First-principles data

[r²SCAN+rVV10] ordered K0.25Na0.75Cl (Cmmm, #65): mean electron mass = 0.43 m_e
[r²SCAN+U] MnTiO3 (P-1): mean electron mass = 4.70 m_e
[SCAN] BaNO2Ta (P4mm, #99): mean electron mass = 0.52 m_e
[r²SCAN+rVV10] EuGeSe4Sr (Ama2, #40): mean electron mass = 0.51 m_e
[r²SCAN+rVV10] Cs2CdNp2Se6 (C2/m): mean electron mass = 14.00 m_e
[HSE06+D3(BJ)] Cl7Nb3Te (P-3m1, #164), two-dimensional (2D) nanosheet, 1 layer: mean electron mass = 2.15 m_e
[r²SCAN+U+rVV10] Cl6CsTl2V (R-3, #148): mean electron mass = 7.70 m_e
[r²SCAN+rVV10] Cl3F2Na2Rb3 (I4/mmm, #139): mean electron mass = 0.47 m_e
[TASK] As2Ba2Mg2O (I4/mmm, #139): mean electron mass = 0.28 m_e
[r²SCAN+rVV10] C5H10N2O7P2 (P-1, #2): mean electron mass = 14.00 m_e
[r²SCAN+rVV10] C14H13N3O3S (P2_1, #4): mean electron mass = 5.20 m_e
[DFT (r2SCAN)] LiP3Zn4 (R-3m, #166): mean electron mass = 0.26 m_e
[DFT (PBEsol)] Al2LaLuO6 (P4/mmm, #123): mean electron mass = 0.49 m_e
[r²SCAN+U] iron(II) titanate (Cc, #9): mean electron mass = 3.20 m_e
[DFT (r2SCAN)] AgF6NaZn2 (C2/c, #15): mean electron mass = 0.53 m_e
[r²SCAN+rVV10] Pm3S6Tm (R-3, #148): mean electron mass = 1.70 m_e
[DFT (r2SCAN)] AlNa3O8V2 (P-3m1, #164): mean electron mass = 7.10 m_e
[PBEsol+D3(BJ)] CdSe4SnZn (I-4, #82): mean electron mass = 0.10 m_e
[r²SCAN+rVV10] C20H11Br2NO2 (P-1): mean electron mass = 6.80 m_e
[DFT (r2SCAN)] MgNb2Rh3Sb3 (Cc, #9): mean electron mass = 0.73 m_e
[DFT (r2SCAN)] copper(I) sulfide (Pnma, #62): mean electron mass = 0.19 m_e
[HLE16] BaLi2O4Sn (I-42m, #121): mean electron mass = 0.75 m_e
[DFT (r2SCAN)] CuGaSe4Si (I-4, #82): mean electron mass = 0.22 m_e
[mTASK] Ag2Cl6Sn (R-3, #148), -3% biaxial strain in the (0001) plane: mean electron mass = 1.14 m_e
[r²SCAN+U+rVV10] NiO2Se (C2, #5): mean electron mass = 1.70 m_e
[DFT (r2SCAN)] ordered Zr0.5Ti0.5RhBi (Pm, #6): mean electron mass = 2.00 m_e
[rVV10] CH7N7O4 (Pc), at 2 GPa: mean electron mass = 3.58 m_e
[DFT (r2SCAN)] Na5SnP3 (P21/c): mean electron mass = 0.85 m_e
[DFT (r2SCAN)] NaSbO2 (C2/c): mean electron mass = 0.42 m_e
[r²SCAN+D3(BJ)] AlGeS3 (P-31m, #162): mean electron mass = 0.43 m_e
[DFT (r2SCAN)] CdCsMg3Sb3 (Pmm2, #25): mean electron mass = 0.24 m_e
[r²SCAN+rVV10] BaPb2O2Te (P21/m): mean electron mass = 0.50 m_e